DFT results

* Na2Li2BaBi2 (space group R-3m): an independent-particle absorption spectrum (r2SCAN, shifted to HSE06+D3's gap) calculated absorption onset relative to the band gap 0.47 eV